First-principles data

MgBe7S5Se3 [P3m1, No. 156] | DFT-PBEsol | calculated energy gap 2.26 eV
TlSbP2S6 [P21, No. 4] | r2SCAN+rVV10 | heat of formation -0.39 eV atom⁻¹
Ti2TaMo3 [Pm] | DFT (r2SCAN) | density of states N(E) averaged over approximately EF ± 0.4 eV 0.864 states/eV per atom | maximum zone-centre vibrational frequency of the computational cell 278.8 cm^-1
In2Ga2BAs5 [R3m, No. 160], -4.5% biaxial strain in the (0001) plane | hybrid DFT (HSE06) | density of states N(E) averaged over approximately EF ± 0.2 eV 0.022 states/eV per atom
Ca2La3Si3O13 [P63/m, No. 176] | DFT (r2SCAN) | occupation n_5d per La atom 1.1 | occupied La 5d band centre relative to the VBM -2.40 eV | occupation n_4f per La atom 0.2 | occupied La 4f band centre relative to the VBM -1.44 eV | occupation n_3p per Si atom 0.9 | occupied Si 3p band centre relative to the VBM -3.38 eV
CrOF [Cmcm, No. 63] | r2SCAN+U+rVV10 | local magnetic moment on Cr 2.44 μ_B | local magnetic moment on F 0.04 μ_B
CaCuIn6 [P4/mmm, No. 123] | DFT (r2SCAN) | CIELAB lightness 87 | a* coordinate in CIELAB color space 0.00 | b* -3 | chroma in the CIE L*a*b* colour space 3
R-3m RbSmS2(0001) on P63/mmc GaS(0001) | r2SCAN+rVV10 with HSE06 band edges (remark: 4f levels left out) | valence band offset Ev(RbSmS2) − Ev(GaS) 1.85 eV | conduction band offset Ec(RbSmS2) − Ec(GaS) 2.66 eV
C8H9NO6 [P-1, No. 2] | r2SCAN+rVV10 | electron DOS mass mde 4.1 m₀ | effective DOS Nc (T = 300 K) 2e+20 per cm³ | energy separation to the next conduction band 0.32 eV | hole effective mass 5.2 m₀ | m*_DOS,h 6.8 m₀ | Nv at 300 K 4.5e+20 per cm³
C12H24Ba2Cl2N4NiO18 [P-1, No. 2] | r2SCAN+U+rVV10 | average volume of barium atoms by Bader partitioning 24.2 Å^3 | average volume of nickel atoms by Bader partitioning 9.0 Å^3 | average volume of carbon atoms by Bader partitioning 7.4 Å^3 | average volume of oxygen atoms by Bader partitioning 17.5 Å^3 | average volume of nitrogen atoms by Bader partitioning 13.6 Å^3 | average volume of hydrogen atoms by Bader partitioning 2.7 Å^3
CaSc2O4 [Cmcm], interstitial O | r2SCAN with HSE06 band edges | (2+/1+) CTL below the CBM 4.46 eV | (1+/0) CTL above the VBM 0.72 eV | (1+/0) CTL below the CBM 3.76 eV | (0/2-) CTL above the VBM 2.90 eV | (0/2-) CTL below the CBM 1.58 eV
strontium oxychloride (Sr4OCl6) [P63mc, No. 186] | DFT (r2SCAN) | ordinary refractive index 1.716 | nc 1.725
PaTaO5 [C2/c, No. 15] | DFT (r2SCAN) | cell volume per atom 14.2 Å³ per atom
Rb2(AsF6)F2 [C2/m, No. 12] | DFT (r2SCAN) | energy offset ΔE to the next same-spin valence band 0.23 eV | separation of the valence-band edges of the two spin channels 0.48 eV
Cs2NaSmCl6 [Fm-3m, No. 225], n-type conduction | hybrid DFT (HSE06) | max. power factor/τ (T = 300 K) 17 ×10¹⁰ W/(m K² s) | max. power factor/τ (T = 600 K) 35 ×10¹⁰ W/(m K² s) | max. power factor/τ (T = 900 K) 41 ×10¹⁰ W/(m K² s)
Hf2TiS6 [C2/m], Nb on Hf's site | r2SCAN+rVV10 with HSE06 band edges | (1+/0) CTL above the VBM 0.87 eV | (1+/0) CTL below the CBM 0.44 eV
CrPd3 [Pm-3m, No. 221], on the lattice of CrRh3 | PET-OMat-S (machine-learned potential) | lowest zone-center optical phonon frequency (negative if imaginary) 171.0 cm^-1
BaCaTe2 [R3m, No. 160] | DFT (r2SCAN) | lowest zone-center optical phonon frequency (negative if imaginary) 75.50 cm^-1 | relative permittivity εr (electronic contribution, averaged over directions) 5.653 | direction-averaged n(0) 2.378 | optical anisotropy Δn (ne − no) 0.120
Ba2Pd6ZnSn [C2/m, No. 12] | DFT (r2SCAN) | small-sphere absorption in water over the 400–700 nm range 18 μm²/μm³ | small-sphere absorption in water over the 700–1350 nm range 6.3 μm²/μm³
CsYP2Se4S3 [C2] | hybrid DFT (HSE06) | calculated energy gap 2.50 eV
CaSn2Sb2 [Cmcm, No. 63] | r2SCAN+rVV10 | main component Vzz of the EFG tensor at Ca 0.51 ×10²¹ V/m² | EFG asymmetry (Ca) 0.24 | Ca quadrupolar coupling magnitude 0.506 MHz | highest Ca NQR frequency 0.108 MHz
CoNiCuAl [F-43m, No. 216] | DFT (r2SCAN) | Co 3d PDOS at EF (states/eV/Co atom) 0.57 | Ni 3d PDOS at EF (states/eV/Ni atom) 0.36 | Cu 3d PDOS at EF (states/eV/Cu atom) 0.16 | Al 3p PDOS at EF (states/eV/Al atom) 0.24
MnIrCoGe [F-43m, No. 216] | SCAN | net spin moment 1.25 μB per atom
SrMg2N2 [P-3m1, No. 164] | DFT (r2SCAN) | elastic constant C11 202 GPa | elastic constant C12 51.8 GPa | elastic constant C13 53.2 GPa | elastic constant C33 198 GPa | elastic constant C44 86.2 GPa | elastic constant C14 -16.5 GPa
LiVO2(TeO3) [P212121, No. 19], Si_V | r2SCAN with HSE06 band edges | unpaired-electron count n_unp at a net charge of +1 0.00 | unpaired-electron count n_unp at a net charge of 0 1 | unpaired-electron count n_unp at a net charge of -1 0.00
YBS3 [P21/c, No. 14], n-type conduction | r2SCAN+SOC | max. power factor/τ (T = 300 K) 12 ×10¹⁰ W/(m K² s) | max. power factor/τ (T = 600 K) 24 ×10¹⁰ W/(m K² s) | max. power factor/τ (T = 900 K) 27 ×10¹⁰ W/(m K² s)
ScOs2 [P63/mmc, No. 194] | DFT (r2SCAN) | heat of formation -0.42 eV atom⁻¹
Ca4MgTe5 [R-3m, No. 166], (0001) facet, terminated by half a plane of Mg, with Te beneath | r2SCAN+rVV10 | surface relaxation Δz of the outer Mg atoms (relative to the slab center, outward positive) -0.97 Å
Cu2ScInO4 [P-3m1, No. 164], V_In | r2SCAN with HSE06 band edges (remark: further charges may be stable) | (2-/3-) CTL above the VBM 1.14 eV | (2-/3-) CTL below the CBM 0.97 eV
PdIn/CdSe(0001) stack | r2SCAN with HSE06 band edges (remark: this method failed a lab check: a barrier's change between two contacts on one III–V crystal; this method failed a lab check: a barrier's change between two nitrides or other such compounds on Si or Ge) | φBn -0.07 eV | φBp 1.48 eV
Tl5IF8 [I-4] | DFT (r2SCAN) | mean Bader charge on thallium atoms 0.83 e | mean Bader charge on iodine atoms 1.87 e | mean Bader charge on fluorine atoms -0.75 e
doubly ordered perovskite NaYNiWO6 | r2SCAN+U | elastic constant C46 -0.4 GPa